Computed values

We ran r2SCAN on Ag6TcF12 (space group R-3) and found that its energy above the ground-state hull is 0.0 meV atom⁻¹, its cohesive energy is 3.37 eV/atom, its DOS(EF) is 0.40 per eV per atom, its Sommerfeld parameter γ from the bare DOS at EF is 17.7 mJ/(mol K²) and its ρ is 5.66 g cm⁻³.